Calculated properties

Ti7Au (P4/mmm) | PBEsol+DMFT | electronic heat capacity coefficient γ: 46.608 mJ/(mol K²)